First-principles data

| crystal | symmetry | method | result |
|---|---|---|---|
| tetragonal Ba2NiO3F | P4/nmm, no. 129 | HSE | volume of the conventional unit cell 214.1 Å³; number of formula units Z 2 |
| BaPdBi2 | Cmcm | PET-MAD-S 1.6 (machine-learned potential) | unit cell volume (16 atoms) 497.9 Å³; volume per atom 31.12 Å³ |
| Ga4Te2SeS | P3m1 | PBE+D3(BJ) | unit cell volume 212.6 Å³; number of formula units Z 1 |
| tetragonal ordered Hf0.75Ti0.25O2 | I-42m, no. 121 | vdW-DF-cx | cell volume V (24 atoms) 260.7 Å³ |
| monoclinic Ge4Si3C | Pm, no. 6 | revTPSS | volume of the conventional unit cell 149.8 Å³; number of atoms in the cell 8 |
| monoclinic Ni5Pt7 | C2/m, no. 12 | r²SCAN | conventional cell volume 327.1 Å³; number of formula units Z 2 |
| monoclinic Sm2LuMnO6 | P2_1/c, no. 14 | r²SCAN+U | volume of the unit cell (20 atoms) 260.4 Å³; volume per atom 13.02 Å³ |
| tetragonal InMo4O6 | P4/mbm, no. 127 | r²SCAN | volume of the unit cell 268.6 Å³; number of formula units Z 2 |
| GeAs2 | Pa-3 | LDA | unit cell volume 239.5 Å³; number of formula units Z 4 |
| tetragonal NaAlSiSe4 | I-4, no. 82 | rSCAN | volume of the unit cell (Z = 2) 381.6 Å³; volume per atom 27.26 Å³ |
| cubic SrNi3Cr4O12 | Im-3, no. 204 | PBE+U | cell volume V (Z = 2) 406.0 Å³ |
| rhombohedral Si7C6Ge | R3m, no. 160 | r²SCAN+rVV10 | conventional cell volume (hexagonal axes) 503.3 Å³; number of formula units Z 3 |
| monoclinic Zr2AlSi2 | C2/c, no. 15 | r²SCAN | unit cell volume 340.0 Å³; number of atoms in the cell 20 |
| ZrTi2C3 | Immm | GGA-PBE | unit cell volume (Z = 2) 134.4 Å³ |
| monoclinic Cd2HgZn2S5 | Cm, no. 8 | PET-MAD-S 1.6 (machine-learned potential) | unit-cell volume 459.7 Å³; number of atoms in the cell 20 |
| hexagonal Ce2Co12Si7 | P-6, no. 174 | r²SCAN | unit cell volume (21 atoms) 263.8 Å³ |
| B2 CoFe | - | rSCAN | conventional cell volume 22.72 Å³; number of formula units Z 1 |
| δ-hafnium nitride | - | LAK | unit-cell volume (Z = 4) 93.95 Å³; volume per atom 11.74 Å³ |
| monoclinic Se (selenium) | C2/c, no. 15 | r²SCAN+rVV10 | volume of the conventional unit cell 231.0 Å³; number of atoms in the cell 8 |
| hexagonal CrPt5 | P-62m, no. 189 | PET-OMat-S (machine-learned potential) | unit-cell volume 91.12 Å³; number of formula units Z 1 |
| hexagonal NaZnSn | P6_3/mmc, no. 194 | GGA-PBE | unit cell volume 139.2 Å³; number of formula units Z 2; volume per atom 23.20 Å³ |
| orthorhombic ZrNiGe | Pnma, no. 62 | r²SCAN | cell volume 186.5 Å³; number of atoms in the cell 12 |
| monoclinic ordered Sn0.5Ge0.5O2 | Pc, no. 7 | GGA-PBEsol | unit cell volume (12 atoms) 202.2 Å³ |
| BaH2S2 | R-3m | r²SCAN+rVV10 | unit cell volume (hexagonal axes, 15 atoms) 321.3 Å³; volume per atom 21.42 Å³ |
| monoclinic In2GaAl3P6 | Cm, no. 8 | GGA-PBEsol | cell volume V 526.0 Å³; number of formula units Z 2; volume per atom 21.92 Å³ |
| PtIrSi2 | Pmn21 | PET-OMat-S (machine-learned potential) | unit cell volume (8 atoms) 119.1 Å³ |
| tetragonal NaReO4 (sodium perrhenate) | I4_1/amd, no. 141 | vdW-DF | unit-cell volume 420.9 Å³; number of atoms in the cell 24; volume per atom 17.54 Å³ |
| hexagonal LaHg2 | P6/mmm, no. 191 | PET-OMat-S (machine-learned potential) | conventional cell volume 81.20 Å³; number of formula units Z 1 |
| tetragonal Ta5Nb2 | I4/mmm, no. 139 | r²SCAN | cell volume V (14 atoms) 252.8 Å³ |
| hexagonal YGa2 | P6/mmm, no. 191 | PET-OMAD-S (machine-learned potential) | cell volume (3 atoms) 60.49 Å³ |
| orthorhombic NaTi2N3 | Imm2, no. 44 | GGA-PBEsol | unit cell volume 132.4 Å³; number of formula units Z 2; volume per atom 11.03 Å³ |
| monoclinic Ba2N2Te | C2/m, no. 12 | r²SCAN | cell volume (Z = 2) 279.9 Å³ |